According to HSE06+D3, monoclinic Cu2ZnSiTe2Se2 (space group C2) has a magnetic moment of 0.00 μB per formula unit. At the PBEsol level, tetragonal W3Fe5 (space group P4/mmm) (remark: another spin order may be lower) shows a magnetic moment of 9.00 μB/formula unit. At the r2SCAN level, EuPb (space group P4/mmm) shows a magnetic moment per formula unit of 0.00 μB. According to PBEsol, cubic NbCo2Si (space group Fm-3m) has a total magnetic moment per formula unit of 1.63 μB. At the r2SCAN level, trigonal VMo2O8 (space group P-3m1) (remark: another spin order may be lower) shows a total spin moment per formula unit of 1.00 μB. At the r2SCANh level, tetragonal Ag4TeO5 (space group I4/m) shows a M_tot of 0.00 μB per formula unit. According to r2SCAN+U, cubic Ra2NiWO6 (space group Fm-3m) has a M_tot of 0.00 μB per formula unit. According to r2SCAN, tetragonal CaGa4 (space group I4/mmm) has a total spin moment of 0.00 μB/formula unit. At the r2SCAN level, rhombohedral Sc3Zr2CN4 (space group R-3m) shows a net magnetic moment of 0.00 μB/formula unit. According to r2SCAN, Mg2CrTiN4 (space group P2/m) has a net moment m per formula unit of 2.0 μ_B. According to r2SCAN, tetragonal NpAsS (space group P4/nmm) (remark: another spin order may be lower) has a magnetic moment per formula unit of 3.82 μB. According to r2SCAN, tetragonal VSnO4 (space group I4_1md) (remark: other calculations of this phase find no net moment) has a magnetic moment of 1.00 μB per formula unit. At the r2SCAN level, tetragonal Mn2FeSi (space group P4/nmm) shows a total magnetic moment per formula unit of 1.39 μB. At the r2SCAN level, tetragonal Pd3Pt2 (space group I4/mmm) shows a magnetic moment per formula unit of 2.0 μB. According to HSE06+D3, orthorhombic NaAuCO3 (space group Cmmm) has a net magnetic moment of 0.00 μB per formula unit. At the r2SCAN level, cubic NaLaW2O6 (space group Fm-3m) shows a net magnetic moment of 0.00 μB per formula unit. According to r2SCAN, cubic AlZr7N8 (space group Fm-3m) has a net moment per formula unit of 0.00 μB. According to r2SCAN, orthorhombic La2CoAg (space group Amm2) has a net moment per formula unit of 0.00 μB. At the HSE06 level, Ba2MnRuO6 (space group R-3m) (remark: the magnetic order is undecided) shows a net magnetic moment of 1.0 μB/formula unit. At the HSE06 level, monoclinic Pb3Pt7Se12 (space group Cm) shows a magnetic moment of 0.00 μB per formula unit. According to r2SCAN, orthorhombic Sr2In3N2 (space group Cmcm) has a magnetic moment of 0.00 μB per formula unit. According to r2SCAN, tetragonal NaBiSiS4 (space group P4/nnc) has a net magnetic moment of 0.00 μB per formula unit. At the r2SCAN level, monoclinic silica (space group P2_1) shows a magnetic moment per formula unit of 0.00 μB. At the HSE06+D3(BJ) level, monoclinic V2S3Se (space group Pm) shows a total spin moment of 2.00 μB per formula unit. At the r2SCAN level, hexagonal Er2FeIr3 (space group P6_3/mmc) (remark: 4f moments left out) shows a net moment of 0.00 μB/formula unit. According to r2SCANh, orthorhombic Sr23Sn4VO32 (space group Cmmm) (remark: the magnetic order is undecided) has a total magnetic moment per formula unit of 3.0 μB. According to r2SCAN+U, rhombohedral nickel orthovanadate (space group R-3m) has a magnetic moment per formula unit of 0.00 μB. According to r2SCAN, monoclinic MnPt2Se6 (space group C2/m) has a net moment per formula unit of 0.00 μB. At the r2SCAN level, Ta3Fe (space group Pm-3n) shows a magnetic moment of 0.00 μB per formula unit. At the r2SCAN level, monoclinic BaZnGaF7 (space group P2_1/c) shows a net moment m per formula unit of 0.00 μ_B. At the r2SCAN level, monoclinic NaLiGd2O4 (space group P2_1) shows a magnetic moment of 0.00 μB per formula unit. At the r2SCAN+U+rVV10 level, tetragonal FeWO4Cl (space group P4/nmm) shows a net magnetic moment of 0.00 μB per formula unit.